Compound	Space group	Case	Theory	Remark	Result
CsNaLiP	R3m	-	LDA	-	E_f -0.43 eV atom⁻¹
Sr2CeS4	Pbam	-	r²SCAN+rVV10	-	modulus of rigidity (G) 26.1 GPa; modulus of elasticity in tension 67.5 GPa; Poisson coefficient 0.29; ρ 3.95 g/cc; bulk modulus 52.9 GPa; A^U 0.25
PbAs2O6	P-31m, trigonal	N dopant on an O site (N_{O})	HSE	-	trap level Et − Ev (1+/0) 0.12 eV; trap depth Ec − Et (1+/0) 3.74 eV; trap level Et − Ev (0/1-) 1.15 eV; trap depth Ec − Et (0/1-) 2.71 eV
TiCrGe	P4/nmm	-	r²SCAN	-	largest local moment 2.84 μ_B; saturation magnetization 0.00 T; abs((N_↑ − N_↓)/(N_↑ + N_↓)) at EF 0.00 %; E(lowest non-FM order) − E(FM) -459 meV per magnetic atom
AlCu3Ag4(11-20) surface	R3m, rhombohedral	5.6 Å thick film	HSE	-	calculated bandgap energy 0.00 eV
AlCuTeS	Cc, monoclinic	Ni dopant on a Cu site (Ni_{Cu}), at the defect's most favorable μ limit	r²SCAN with HSE06 band edges	-	formation energy at the VBM for charge state +1 0.06 eV; formation energy at the VBM for charge state 0 0.69 eV; formation energy at the VBM for charge state -1 2.41 eV
WSc2B6	P6/mmm, hexagonal	-	r²SCAN	-	L* value 77; a* (CIELAB colour) 2; colour coordinate b* 4; chroma in the CIE L*a*b* colour space 5
Zn2PtCa2	C2/c, monoclinic	-	r²SCAN	-	D(EF) with spin-orbit interaction 0.42 per eV per atom; atomisation energy per atom including spin-orbit effects 3.04 eV atom⁻¹
TaAlPb2O6	R-3, rhombohedral	neutral Al-site vacancy (V_{Al}), calculated in a cell of 40 atoms	vdW-DF3-opt1	-	calculated largest energy gap near the Fermi level 2.787 eV; calculated energy gap between occupied and unoccupied states 0.000 eV
body-centered cubic Li(100)/cubic V3Ge(100) interface	-	-	r²SCAN+rVV10	-	work per unit area to separate the interface into two free surfaces 1.95 J m-2; shortest interfacial contact distance 2.55 Å; work function difference (Li minus V3Ge) -1.10 eV
Al2BP2As	I-4m2	-1% uniaxial strain along [100]	r²SCAN	-	strain-induced change in total energy 0.955 meV/atom; uniaxial stress σ (positive in tension) -1.677 GPa
La2Ag2Cu	C2/m	-	GGA-PBEsol	-	DOS within ~0.2 eV of EF 0.793 states/eV per atom
AgPdCa2	P21/m, monoclinic	-	r²SCAN	-	spectral width of the indefinite-permittivity range 0.00 eV; absorptive part ε2 of the interband dielectric function averaged from 800 to 2500 nm 20
Ni4ZrHf2As4	Pm, monoclinic	-	r²SCAN	-	electronic DOS at the Fermi energy 0.16 per eV per atom
rock salt-structured NaCl(001) with an Al3Sc(111) overlayer	-	-	r²SCAN+rVV10 with HSE06 band edges	-	n-type barrier height 2.83 eV
VCrAsO6	P42nm, tetragonal	-	r²SCAN+U	without LO-TO splitting	highest-frequency Γ mode without LO–TO splitting 810 1/cm
silver(I) selenite	P21/c, monoclinic	Cd dopant on an Ag site (Cd_{Ag}), Wyckoff position 4e at (0.23, 0.08, 0.13), chemical potentials fixed by the host's decomposition products	r²SCAN with HSE06 band edges	-	formation energy at the VBM for charge state +1 -0.93 eV; formation energy at the VBM for charge state 0 2.20 eV; formation energy at the VBM for charge state -1 4.67 eV
Zn2PbCs2S4	C2/m, monoclinic	-	GGA-PBEsol	-	shear sound speed (polycrystalline) 1.900 km s⁻¹; elastic-constant Debye temperature TD 210.1 K
Ti3ZrC2Se2	P3m1, trigonal	-	PET-OMat-S (machine-learned potential)	without LO-TO splitting	highest-frequency Γ mode without LO–TO splitting 567 1/cm
IrSc2Si2	C2/m, monoclinic	-	r²SCAN	-	electronic DOS at the Fermi energy 0.52 per eV per atom
Ba3Bi2P4O16	C2/c, monoclinic	Cl dopant on an O site (Cl_{O}), 8f lattice site located at 0.07, 0.09, 0.05	r²SCAN with HSE06 band edges	-	E_ZPL (hole capture, initial charge 0) 3.87 eV; reorganisation energy λ for hole capture by a centre of charge 0 1.50 eV; average phonon energy for hole capture in charge state 0 48 meV; classical barrier for nonradiative hole capture in charge state 0 0.94 eV; luminescence band maximum for radiative capture of a hole by the defect with charge 0 2.37 eV; emission linewidth at 300 K for hole capture by the 0 charge state 0.74 eV
Bi2Rb3Cl9	P321, trigonal	-	r²SCAN + SOC	-	valence-band spin-splitting energy 0.00 meV; CB spin splitting 13 meV; conduction band spin splitting parameter αc 0.24 eV Å
tetragonal Sn(101)/tetragonal NbRu(110) interface	-	-	r²SCAN+rVV10	-	work per unit area to separate the interface into two free surfaces 3.05 J m-2; shortest interfacial contact distance 2.75 Å; work function difference (Sn minus NbRu) -0.324 eV
Pd5Se	Cmmm, orthorhombic	-	r²SCAN	-	Pd 4d orbital occupancy per atom 9.3; normalized first moment of the occupied Pd 4d projected density of states about EF -2.56 eV; Se 4p orbital occupancy per atom 4.1; normalized first moment of the occupied Se 4p projected density of states about EF -5.36 eV
Al2SrBa2Si2	Immm, orthorhombic	-	r²SCAN	-	silicon electric field gradient (Vzz) -0.35 ×10²¹ V/m²; ηQ(Si) 0.46
cubic MgAl2O4(110)/body-centered cubic Ta(110) interface	-	-	r²SCAN+rVV10	an idealized interface; this method failed its lab check	clamped-ion interfacial 1/C -1.7 m²/F; ΔEOT in the optical (ion-clamped) limit -0.6 Å
calcium disulphide	Immm, orthorhombic	at the lattice parameters of BaS2	HSE	-	mean NN distance 2.480 Å; average distance from the Ca site to its 8 nearest neighbors 3.226 Å
Ca3MgZn4	P4/mmm	-	r²SCAN	-	average volume per atom 22.6 A^3/atom
Cu3Ca4Ge	Pmm2, orthorhombic	-	r²SCAN	-	plasma energy ħω_p 3.23 eV; √⟨v_F²⟩ 4.40 ×10⁵ m/s; interconnect figure of merit ρλ 22.8 ×10⁻¹⁶ Ω m²; plasma frequency along the direction where it is lowest 2.06 eV; max. plasma freq. 3.93 eV; ρ × λ (best axis) 16.2 ×10⁻¹⁶ Ω m²
MnCuAu2	Fm-3m	-	r²SCAN	-	interband imaginary permittivity ε″ at 0.5 eV 89; interband imaginary permittivity ε″ at 0.75 eV 87; interband imaginary permittivity ε″ at 1 eV 39; interband imaginary permittivity ε″ at 1.25 eV 22; interband imaginary permittivity ε″ at 1.5 eV 13; interband imaginary permittivity ε″ at 2 eV 16
Sn5Ru8Ta3	R-3m, rhombohedral	-	r²SCAN	-	calculated bandgap energy 0.00 eV
Ba3Ga4Al2	C2/m	-	r²SCAN	-	spectral reflectance R(λ) at 450 nm 51 %; spectral reflectance R(λ) at 550 nm 46 %; spectral reflectance R(λ) at 633 nm 47 %; spectral reflectance R(λ) at 650 nm 47 %